Computed values

crystal  space group  theory  result
AlB2-type manganese diboride  -  HSEsol  unit-cell volume (Z = 1) 24.09 Å³
Ti₆FeRh  #139  r²SCAN  volume of the unit cell (Z = 2) 249.6 Å³; volume per atom 15.60 Å³
Sr₆SnPbNF  #216  r2SCAN0  unit cell volume (Z = 4) 1135 Å³; volume per atom 28.36 Å³
KIO₂F₂ (potassium difluoroiodate)  #29  r²SCAN  unit-cell volume (Z = 4) 417.6 Å³; volume per atom 17.40 Å³
SnSi₃  #115  PBEsol  volume of the conventional unit cell 92.74 Å³; number of formula units Z 1
Mg₃HgS₄  #65  LDA  cell volume 290.2 Å³; number of atoms in the cell 16
Zr₄VC₃N₂  #166  PBEsol  cell volume V (hexagonal axes) 347.2 Å³; number of formula units Z 3; volume per atom 11.57 Å³
C₆H₄B₂O₄  #61  r2SCAN+rVV10  unit cell volume 631.0 Å³; number of atoms in the cell 64
Mg₃Zn₃Te₃Se₂S  #156  HSE06  unit-cell volume (12 atoms) 325.6 Å³
Ge₃Si  #156  r²SCAN  cell volume V 88.12 Å³; number of atoms in the cell 4; volume per atom 22.03 Å³
LiFe₂F₆  #146  r²SCAN  volume of the conventional unit cell (hexagonal axes, Z = 3) 311.9 Å³
Lu₂O₂(CO₃) (lutetium oxycarbonate)  #15  r²SCAN  unit cell volume (Z = 12) 1102 Å³; volume per atom 11.48 Å³
VPt₁₂Ga₃  #123  r²SCAN  volume of the unit cell 238.2 Å³; number of atoms in the cell 16; volume per atom 14.89 Å³
ZnZrN2  I41/amd  r²SCAN  volume of the conventional unit cell (16 atoms) 185.8 Å³
cubic Laves phase ScAl₂  -  HSE06  unit-cell volume (24 atoms) 433.4 Å³
ReGe₂  #12  PET-MAD-S 1.6 (machine-learned potential)  cell volume V (Z = 4) 194.5 Å³; volume per atom 16.21 Å³